Computed values

## monoclinic La5V2O12 [C2]
r2SCAN+U results
cell volume V: 572.7 Å³
number of atoms in the cell: 38
volume per atom: 15.07 Å³

## Sc2TaRu3Si3 [Amm2]
mBEEF results
cell volume V: 268.8 Å³
number of atoms in the cell: 18
volume per atom: 14.93 Å³